Simulation summary

## NbRuRhAu [Pmmm]
r2SCAN meta-GGA results
niobium site moment: -0.06 μ_B
ruthenium site moment: 0.22 μ_B
rhodium site moment: 0.18 μ_B
gold site moment: 0.04 μ_B

## Ba0.5Ca1.5CuO3 [Immm, orthorhombic], randomly mixed alloy
r2SCAN meta-GGA results
formation energy: -2.31 eV atom⁻¹

## BeSrI4 [P21/m, monoclinic]
r2SCAN+rVV10 results
E above hull: 9 meV/atom
energy of cohesion: 3.23 eV atom⁻¹
crystal density: 4.35 g/cm³
formation energy with SOC: -1.269 eV atom⁻¹

## AlMnCrV [F-43m, cubic]
r2SCAN meta-GGA results
imaginary part of the interband dielectric function at 0.5 eV: 43
imaginary part of the interband dielectric function at 0.75 eV: 25
imaginary part of the interband dielectric function at 1 eV: 31
imaginary part of the interband dielectric function at 1.25 eV: 36
imaginary part of the interband dielectric function at 1.5 eV: 30
imaginary part of the interband dielectric function at 2 eV: 18

## NbCrSr2O6 [C2/m, monoclinic], at a pressure of 2 GPa
r2SCAN meta-GGA results
remark: not the ground state
lowest optical phonon frequency at Γ (imaginary shown as negative): 36.33 cm-1

## In4GaP4Sb [Imm2], at 6 GPa
r2SCAN meta-GGA results
lowest optical phonon frequency at Γ (imaginary shown as negative): 26.39 cm-1

## MoV5Si2 [P-4m2, tetragonal]
r2SCAN meta-GGA results
crystal density: 6.46 g/cm³
energy of cohesion: 5.30 eV atom⁻¹
total DOS at the Fermi energy: 1.107 per eV per atom

## Y2BaTe4 [Pnma, orthorhombic], substitutional potassium impurity at the barium site (KBa), under the most favorable growth conditions for the defect
r2SCAN+rVV10 with HSE06 band edges results
defect formation energy E^f for a mid-gap Fermi level: -0.04 eV

## ZnFe2V [P4/mmm, tetragonal]
r2SCAN meta-GGA results
formation energy: 0.01 eV atom⁻¹

## VPd3Au2 [Cmmm]
r2SCAN meta-GGA results
largest magnetic moment from the spin density integrated over an atomic sphere: 1.78 μ_B

## TaN(11-20) (P-62m) deposited on BaAgSb(11-20)
r2SCAN+rVV10 results
shortest film–substrate distance: 2.17 Å

## θ-MnN [I4/mmm], Sb substituting for Mn, 1 in 16
r2SCAN+rVV10 results
ΔE_sub: 3.94 eV

## In2Si2S3O3 [P1, triclinic], +2% axial strain along [001] at fixed cross-section
r2SCAN meta-GGA results
remark: without LO-TO splitting
maximum zone-center phonon frequency (no LO-TO splitting): 865 cm-1

## NiN2O6 [R-3, rhombohedral]
r2SCAN+U results
number of electrons in occupied 3d states per Ni atom: 8.2
band center ε_3d − E_VBM of occupied Ni states: -2.82 eV
number of electrons in occupied 2p states per N atom: 1.8
band center ε_2p − E_VBM of occupied N states: -8.15 eV
number of electrons in occupied 2p states per O atom: 4.5
band center ε_2p − E_VBM of occupied O states: -3.67 eV

## SnAlInO5 [P2/m, monoclinic]
r2SCAN+rVV10 results
crystal density: 5.72 g/cm³
energy above the convex hull of competing phases: 53 meV/atom
energy of cohesion: 5.34 eV atom⁻¹

## Be3Mn2Hf [P6/mmm, hexagonal], double counting: fixed, bands: r2scan, kelvin: 600
r2SCAN+DMFT at 600 K with a fixed double counting, paramagnetic results
DMFT bandgap Eg in the PM phase: 0.0 eV
maximum persistent local moment μ_loc (one Cartesian component, paramagnetic DMFT): 0.95 μ_B
largest equal-time local moment ⟨m_z²⟩^(1/2) from dynamical mean-field theory (DMFT): 2.18 μ_B